First-principles data

Within r2SCAN+rVV10 with HSE06 band edges, a copper-site vacancy (VCu) in C13H11ClCuN3 in Cmc21 (in equilibrium with the phases into which the crystal would decompose) (remark: further charges may be stable) is found to have a formation energy with Fermi level in mid gap of 0.67 eV.